First-principles data

N12-SX gives C8H6N2O2Se4 (P-1, No. 2) (biaxial ε∥ = +0.8%, (100) plane) a calculated smallest direct gap of 1.372 eV. r2SCAN+rVV10 gives α-GaGeTe an energy above hull of 0.0 meV/atom, a cohesive energy of 3.48 eV/atom, a density of 5.40 g/cm³ and a formation energy with spin-orbit coupling of -0.275 eV/atom. As measured, it has a density of 5.46 g/cm³ (rhombohedral, calculated from lattice parameters, X-ray).